{"formula": "VP2", "sg": "C2/m", "xc": "r2SCAN", "single-crystal elastic constant C44 [GPa]": 161, "single-crystal elastic constant C55 [GPa]": 128, "single-crystal elastic constant C66 [GPa]": 120, "single-crystal elastic constant C15 [GPa]": 2.2, "single-crystal elastic constant C25 [GPa]": 20.3, "single-crystal elastic constant C35 [GPa]": -16.6}
{"formula": "KFePd3O8", "sg": "Cm", "xc": "r2SCAN", "effective mass of holes in the b direction [m0]": 1.6, "effective hole mass along a direction tilted 3° from the normal to the b–c plane [m0]": 18}
{"formula": "amorphous TiO2-HfO2-ZrO2 (molar ratio 54:37:9)", "xc": "r2SCAN", "remark": "a learned potential made the glass", "low-frequency dielectric constant": 24.938}
{"formula": "Ta2W3V4", "sg": "P-3m1", "xc": "HISS", "mean density of states in a window of roughly ±0.2 eV centred on EF [states/eV per atom]": 0.855}
{"formula": "Fe(110) in contact with MgO(001)", "experiment": "Fe on MgO: work of adhesion 1.11 J/m² (liquid metal, in vacuum, sessile drop contact angle)", "xc": "r²SCAN+rVV10", "remark": "this method failed a lab check: a work of adhesion's change between two substrates", "reversible work per unit area to separate the interface into two free surfaces [J/m^2]": 0.900, "work of adhesion (capped at twice the metal surface energy) [J/m^2]": 0.896, "equilibrium contact angle [degrees]": 133}
{"formula": "Ca2Mg3La", "sg": "P4/mmm", "xc": "PBEsol", "resistivity ρ at 300 K [uOhm cm]": 63.9}
{"formula": "CrZnSF5", "sg": "P1", "case": "Hg(Zn) center (4-fold site), substitution level 1/4", "xc": "r²SCAN+rVV10", "total spin magnetic moment of the cell [μ_B]": 12, "maximum site-projected spin moment [μ_B]": 2.534}
{"formula": "ZrCoGa", "sg": "P-62m", "xc": "r2SCAN", "magnetization [T]": 0.070, "spin polarization of the density of states at the Fermi level [%]": 6}
{"formula": "3C-SiC", "case": "tantalum hopping between interstitial positions, q=+4, unpaired electrons: 1", "xc": "HSE06", "remark": "this method missed its lab check", "ΔEm for three-dimensional migration [eV]": 2.46}
{"formula": "Ta2CoAl3", "sg": "R-3m", "xc": "r2SCAN", "shear modulus [GPa]": 131, "E [GPa]": 317, "Poisson ratio (ν)": 0.21, "theoretical density [g cm⁻³]": 9.49, "inverse volume compressibility [GPa]": 180, "universal anisotropy index (5G_V/GR + KV/KR − 6)": 0.01}
{"formula": "Ir2CrGa", "sg": "P4/mmm", "xc": "r2SCAN", "plasma frequency ωp [eV]": 4.46, "RMS Fermi velocity [×10⁵ m/s]": 5.74, "product of resistivity and mean free path [×10⁻¹⁶ Ω m²]": 15.5, "smallest principal plasma frequency [eV]": 3.89, "Drude plasma energy (maximum over directions) [eV]": 4.72, "ρλ along the most favorable axis [×10⁻¹⁶ Ω m²]": 15.2}
{"formula": "HfZrCS", "sg": "P63mc", "xc": "r2SCAN", "centre of gravity of the occupied S 3p states with respect to the Fermi energy [eV]": -5.43}
{"formula": "TaVSn2Se8", "sg": "P-1", "xc": "SCAN+rVV10", "total magnetic moment per atom [Bohr magnetons per atom]": 0.15}
{"formula": "Li3N", "sg": "P6/mmm", "case": "under biaxial strain of -2% in the (0001) plane", "xc": "AM05", "strain-induced change in total energy [meV/atom]": 4.690, "mean in-plane normal stress in the tension-positive convention [GPa]": -3.413}
{"formula": "CaGeO3 wollastonite(001)", "case": "outermost layer O, subsurface Ca and GeO", "xc": "r2SCAN", "outward relaxation of surface O atoms relative to the slab center [Å]": -0.18}
{"formula": "Pd4S", "sg": "P-421c", "case": "single Pd ↔ S site swap, charge: 0", "xc": "r2SCAN", "close anti-site pair energy [eV]": 2.58}
{"formula": "amorphous ZnO–HfO2 (76 mol% ZnO, 24 mol% HfO2)", "xc": "r²SCAN+rVV10", "remark": "a learned potential made the glass", "average Born effective charge of Hf [e]": 4.82, "average Born effective charge of O [e]": -2.22, "average Born effective charge of Zn [e]": 2.11}
{"formula": "Ni6SnGe", "sg": "P-6m2", "case": "119Sn Mössbauer spectrum", "xc": "r2SCAN", "Sn isomer shift relative to CaSnO3 or SnO2 [mm/s]": 1.30, "QS(Sn) [mm/s]": 0.12, "electric field gradient Vzz at Sn [×10²¹ V/m²]": -1.46, "asymmetry parameter of the electric field gradient at Sn": 0.00}
{"formula": "ZnGa4As4S", "sg": "R3m", "xc": "HSE06+SOC", "undoped conductivity σ along lattice vector a divided by scattering time τ at 900 K [×10¹⁸ per Ω m s]": 0.0010, "intrinsic electrical conductivity in the c direction divided by the relaxation time at 900 K [×10¹⁸ per Ω m s]": 0.00057}
{"formula": "BaSi/O-terminated diamond(001) interface", "xc": "r2SCAN", "interfacial energy γ [J/m^2]": -4.02}
{"formula": "B2AsP", "sg": "P-4m2", "case": "As(B) center, under the most favorable growth conditions for the defect", "xc": "r²SCAN with HSE06 band edges", "defect formation energy of the +2 charge state for EF at the valence band edge [eV]": 2.11, "defect formation energy of the +1 charge state for EF at the valence band edge [eV]": 2.96, "defect formation energy of the 0 charge state for EF at the valence band edge [eV]": 4.34, "defect formation energy of the -1 charge state for EF at the valence band edge [eV]": 6.71}
{"formula": "Hf9Re4Si", "sg": "P63/mmc", "xc": "r2SCAN", "mean Bader charge on hafnium atoms [e]": 1.03, "mean Bader charge on rhenium atoms [e]": -1.76, "mean Bader charge on silicon atoms [e]": -2.27}
{"formula": "Cu4Zn3Ga2", "sg": "R-3m", "xc": "r2SCAN", "distance between the nearest copper and gallium atoms [Å]": 2.43, "distance between the nearest copper and zinc atoms [Å]": 2.47}
{"formula": "Na2Mn2CrS6", "sg": "C2/m", "xc": "r²SCAN+SOC", "MAE/V [MJ/m³]": 0.31, "magnetic anisotropy ΔE [meV per magnetic atom]": 0.14, "magnetic anisotropy field HK [T]": 1.4, "magnetic hardness parameter √(K/(μ₀M_s²))": 1.13, "theoretical limit of the magnetic energy product (BH)_max [kJ/m³]": 60, "spin magnetization [T]": 0.55}
{"formula": "Ta2NbMoB4", "sg": "Amm2", "xc": "r2SCAN", "shear modulus [GPa]": 218, "E [GPa]": 526, "Poisson ratio (ν)": 0.21, "theoretical density [g cm⁻³]": 11.2, "inverse volume compressibility [GPa]": 299, "universal anisotropy index (5G_V/GR + KV/KR − 6)": 0.09}
{"formula": "NiMn(PO4)2", "sg": "R3", "xc": "HSE06", "theoretical Eg (direct) [eV]": 2.23}
{"formula": "CaNi4Ge6", "sg": "I-42m", "xc": "r2SCAN", "lattice parameter a [Å]": 6.273, "unit-cell edge length c [Å]": 8.747, "theoretical density [g cm⁻³]": 6.857, "average nearest-neighbor distance [Å]": 2.391, "shortest interatomic distance d_min [Å]": 2.275}
{"formula": "LaMnSbO6", "sg": "P312", "xc": "r²SCAN+rVV10", "remark": "without LO-TO splitting", "maximum zone-center phonon frequency (no LO-TO splitting) [cm⁻¹]": 698}
{"formula": "C26H20Mn2N4O12P2", "sg": "P-1", "xc": "r²SCAN+SOC", "MAE/V [MJ/m³]": 0.013, "magnetic anisotropy ΔE [meV per magnetic atom]": 0.028}
{"formula": "Ta2WRe", "sg": "Fm-3m", "xc": "r2SCAN", "theoretical density [g cm⁻³]": 18.45, "energy above the lowest-energy combination of other phases [meV/atom]": 16, "E_coh [eV per atom]": 8.17, "DOS(EF) [per eV per atom]": 0.42}
{"formula": "Y2Fe2Rh2IrB4", "sg": "Fmmm", "xc": "r2SCAN", "n(Y 4d) per atom summed over filled states": 1.9, "centre of gravity of the occupied Y 4d states with respect to the Fermi energy [eV]": -3.06, "n(Fe 3d) per atom summed over filled states": 6.9, "centre of gravity of the occupied Fe 3d states with respect to the Fermi energy [eV]": -1.88, "n(Rh 4d) per atom summed over filled states": 8.2, "centre of gravity of the occupied Rh 4d states with respect to the Fermi energy [eV]": -3.08}
{"formula": "LaAsO4", "sg": "I41/amd", "case": "ion: H, by: interstitial, directions: 1", "xc": "r²SCAN (on a learned potential's structures, which DFT didn't relax again where its forces were small, with any size correction from that potential's own relaxations)", "lowest energy barrier for long-range migration of interstitial H [eV]": 0.28}